First-principles data

Formula & Symmetry & Theory & Remark & Result \\
\hline
Li3PTe4 & I-43m & PBEsol & - & unit-cell volume (Z = 2) 397.0 Å³ \\
PbInO₃ & P3̄1m & PBE0-1/3+SOC & - & unit cell volume 178.4 Å³; number of formula units Z 2 \\
Ca6Ag5Zn & Cmmm & r2SCAN & - & volume of the unit cell 598.6 Å³; number of formula units Z 2 \\
half-Heusler CoTiAs & F4̄3m & r2SCAN & - & volume of the unit cell (12 atoms) 173.0 Å³; volume per atom 14.41 Å³ \\
Si3CSe8 & C2 & vdW-DF2 & - & volume of the unit cell 756.3 Å³; number of atoms in the cell 24 \\
Ga₂In₂S₅Se & C2 & PBEsol & - & volume of the unit cell 409.8 Å³; number of formula units Z 2 \\
Na₄BCO₃ & P3̄1m & PBE & - & cell volume V 269.5 Å³; number of formula units Z 2 \\
CuSr₂O₂Br & R3̄m & optB88-vdW & - & volume of the unit cell (hexagonal axes, Z = 3) 398.8 Å³ \\
Zr₂CIn MAX phase & P6₃/mmc & revPBE & - & unit cell volume 150.4 Å³; number of atoms in the cell 8 \\
Ta2NbS6 & C2/m & r2SCAN+rVV10 & - & cell volume (18 atoms) 360.5 Å³ \\
CrMn₇ & I4/mmm & MACE-MPA-0 (machine-learned potential) & - & unit cell volume (Z = 2) 179.7 Å³; volume per atom 11.23 Å³ \\
divanadium nitride & P4₂/mnm & r2SCAN & - & unit cell volume (6 atoms) 63.62 Å³; volume per atom 10.60 Å³ \\
MoCr₅ZrP₄ & Amm2 & r2SCAN & doubtful: it relaxed to a cell whose proportions differ from the given one's by over 8% & unit-cell volume (Z = 2) 297.4 Å³; volume per atom 13.52 Å³ \\
SnCo₂Zr₂Te & P4̄m2 & r2SCAN+rVV10 & - & conventional cell volume (Z = 1) 110.9 Å³ \\
ScRhAl & Pnma & r2SCAN & - & conventional cell volume 203.2 Å³; number of formula units Z 4 \\
Ni₆SiGa & P4/mmm & PBEsol & - & conventional cell volume 85.39 Å³; number of formula units Z 1 \\